Simulation summary

La₃GeSe₂ [Immm] by r2SCAN+rVV10 (remark: metallic, and in good metals electrons carry most of the heat) → bulk over shear modulus 1.72, longitudinal sound speed 4.46 km/s, transverse sound speed 2.55 km/s, mean sound speed 2.83 km/s, Debye temperature 274 K, minimum lattice thermal conductivity 0.56 W/(m K)
Y4IrAu3 [P4/mmm] by r²SCAN (remark: metallic, and in good metals electrons carry most of the heat) → bulk over shear modulus 3.05, longitudinal sound speed 3.73 km/s, transverse sound speed 1.78 km/s, mean sound speed 2.00 km/s, Debye temperature 212 K, minimum lattice thermal conductivity 0.51 W/(m K)
Ba₃Ag₂Te₄ [C2/m] by r2SCAN+rVV10 → bulk over shear modulus 2.04, longitudinal sound speed 3.10 km/s, transverse sound speed 1.69 km/s, mean sound speed 1.89 km/s, Debye temperature 172 K, minimum lattice thermal conductivity 0.34 W/(m K)
La₃RhIr [C2/m] by r²SCAN (remark: metallic, and in good metals electrons carry most of the heat) → bulk over shear modulus 3.19, longitudinal sound speed 3.18 km/s, transverse sound speed 1.49 km/s, mean sound speed 1.68 km/s, Debye temperature 161 K, minimum lattice thermal conductivity 0.36 W/(m K)
La₂Pd₂Au [Cmmm] by r²SCAN (remark: metallic, and in good metals electrons carry most of the heat) → bulk over shear modulus 4.57, longitudinal sound speed 3.31 km/s, transverse sound speed 1.36 km/s, mean sound speed 1.54 km/s, Debye temperature 159 K, minimum lattice thermal conductivity 0.40 W/(m K)
Ca₂PdIn₃ [P6₃/mmc] by r²SCAN (remark: metallic, and in good metals electrons carry most of the heat) → bulk over shear modulus 1.70, longitudinal sound speed 4.16 km/s, transverse sound speed 2.39 km/s, mean sound speed 2.66 km/s, Debye temperature 275 K, minimum lattice thermal conductivity 0.60 W/(m K)
Ca₅Sn₂P₆ [Pbam] by r²SCAN → bulk over shear modulus 1.71, longitudinal sound speed 5.30 km/s, transverse sound speed 3.04 km/s, mean sound speed 3.38 km/s, Debye temperature 349 K, minimum lattice thermal conductivity 0.76 W/(m K)
ScPdPtAg [Pmmm] by r²SCAN (remark: metallic, and in good metals electrons carry most of the heat) → bulk over shear modulus 2.40, longitudinal sound speed 4.59 km/s, transverse sound speed 2.38 km/s, mean sound speed 2.66 km/s, Debye temperature 312 K, minimum lattice thermal conductivity 0.81 W/(m K)
CsInSe2 [C2/c] by r2SCAN+rVV10 → bulk over shear modulus 2.42, longitudinal sound speed 2.79 km/s, transverse sound speed 1.44 km/s, mean sound speed 1.61 km/s, Debye temperature 146 K, minimum lattice thermal conductivity 0.29 W/(m K)
BaAg₆Al₄ [P6̄m2] by r²SCAN (remark: metallic, and in good metals electrons carry most of the heat) → bulk over shear modulus 2.75, longitudinal sound speed 4.05 km/s, transverse sound speed 2.00 km/s, mean sound speed 2.25 km/s, Debye temperature 248 K, minimum lattice thermal conductivity 0.61 W/(m K)
CaLaY₂Ru [P4/mmm] by r²SCAN (remark: metallic, and in good metals electrons carry most of the heat) → bulk over shear modulus 2.16, longitudinal sound speed 3.93 km/s, transverse sound speed 2.11 km/s, mean sound speed 2.35 km/s, Debye temperature 217 K, minimum lattice thermal conductivity 0.43 W/(m K)
SrCaGe [Pnma] by r²SCAN → bulk over shear modulus 1.48, longitudinal sound speed 4.35 km/s, transverse sound speed 2.59 km/s, mean sound speed 2.87 km/s, Debye temperature 273 K, minimum lattice thermal conductivity 0.54 W/(m K)
NbCuZnGa [Pmmm] by r²SCAN (remark: metallic, and in good metals electrons carry most of the heat) → bulk over shear modulus 1.84, longitudinal sound speed 5.57 km/s, transverse sound speed 3.12 km/s, mean sound speed 3.48 km/s, Debye temperature 424 K, minimum lattice thermal conductivity 1.1 W/(m K)
ZnV₂O₄ [P1] by r2SCAN+U → bulk over shear modulus 2.85, longitudinal sound speed 7.36 km/s, transverse sound speed 3.60 km/s, mean sound speed 4.04 km/s, Debye temperature 547 K, minimum lattice thermal conductivity 1.7 W/(m K)
MnPd6Au2 [C2/m] by r²SCAN (remark: metallic, and in good metals electrons carry most of the heat) → bulk over shear modulus 3.15, longitudinal sound speed 4.30 km/s, transverse sound speed 2.03 km/s, mean sound speed 2.28 km/s, Debye temperature 273 K, minimum lattice thermal conductivity 0.75 W/(m K)
Y5TiN6 [C2/m] by r²SCAN (remark: metallic, and in good metals electrons carry most of the heat) → bulk over shear modulus 1.35, longitudinal sound speed 7.87 km/s, transverse sound speed 4.80 km/s, mean sound speed 5.30 km/s, Debye temperature 661 K, minimum lattice thermal conductivity 1.7 W/(m K)